{"compound": "TaNb6Pt", "space_group": "Amm2", "method": "r²SCAN", "elastic shear modulus [GPa]": 66.7, "Young's modulus [GPa]": 180, "negative ratio of transverse to axial strain": 0.35, "theoretical density [g cm⁻³]": 11.1, "bulk modulus under hydrostatic loading [GPa]": 198, "universal anisotropy index A^U": 0.27}
{"compound": "Li3DyPd8Sn4", "space_group": "Pm-3m", "method": "r²SCAN", "elastic shear modulus [GPa]": 37, "Young's modulus [GPa]": 100}
{"compound": "RhSi2", "space_group": "Cmce", "method": "r²SCAN", "elastic shear modulus [GPa]": 77.5, "Young's modulus [GPa]": 204, "negative ratio of transverse to axial strain": 0.32, "theoretical density [g cm⁻³]": 6.10, "bulk modulus under hydrostatic loading [GPa]": 188, "universal anisotropy index A^U": 0.16}
{"compound": "Y5Ir2O12", "space_group": "C2/m", "method": "r²SCAN", "elastic shear modulus [GPa]": 69.8, "Young's modulus [GPa]": 183, "negative ratio of transverse to axial strain": 0.31, "theoretical density [g cm⁻³]": 6.74, "bulk modulus under hydrostatic loading [GPa]": 163, "universal anisotropy index A^U": 0.25}
{"compound": "SrNiPdAl5", "space_group": "Imm2", "method": "r²SCAN", "elastic shear modulus [GPa]": 53.6, "Young's modulus [GPa]": 132, "negative ratio of transverse to axial strain": 0.23, "theoretical density [g cm⁻³]": 4.43, "bulk modulus under hydrostatic loading [GPa]": 81.9, "universal anisotropy index A^U": 0.19}
{"compound": "Sc3TiRh4", "space_group": "P4/mmm", "method": "r²SCAN", "elastic shear modulus [GPa]": 43.7, "Young's modulus [GPa]": 120, "negative ratio of transverse to axial strain": 0.37, "theoretical density [g cm⁻³]": 7.65, "bulk modulus under hydrostatic loading [GPa]": 155, "universal anisotropy index A^U": 1.2}
{"compound": "Ba2CaMg3F12", "space_group": "R-3m", "method": "r²SCAN", "elastic shear modulus [GPa]": 26.6, "Young's modulus [GPa]": 70.7, "negative ratio of transverse to axial strain": 0.33, "theoretical density [g cm⁻³]": 4.11, "bulk modulus under hydrostatic loading [GPa]": 69.3, "universal anisotropy index A^U": 0.10}
{"compound": "C15b MgCu4Sn", "method": "r²SCAN", "elastic shear modulus [GPa]": 64, "Young's modulus [GPa]": 162}
{"compound": "TlBS2", "space_group": "R-3m", "method": "r²SCAN+rVV10", "elastic shear modulus [GPa]": 14, "Young's modulus [GPa]": 37}
{"compound": "La2Co2SnGeC", "space_group": "Cm", "method": "r²SCAN", "elastic shear modulus [GPa]": 30.9, "Young's modulus [GPa]": 82.7, "negative ratio of transverse to axial strain": 0.34, "theoretical density [g cm⁻³]": 7.26, "bulk modulus under hydrostatic loading [GPa]": 79.7, "universal anisotropy index A^U": 2.9}
{"compound": "ZnBe4Te5", "space_group": "I-4", "method": "r²SCAN+rVV10", "elastic shear modulus [GPa]": 38, "Young's modulus [GPa]": 95}
{"compound": "ScInTe3", "space_group": "R3m", "method": "r²SCAN+rVV10", "elastic shear modulus [GPa]": 17, "Young's modulus [GPa]": 42}